RbGeF₂Cl (P2₁/m), oxygen atom occupying a chlorine lattice site, 1/6 substitution / r2SCAN / mean shortest interatomic distance from the doping site: 1.780 angstrom / change in average atomic volume: -3.554 %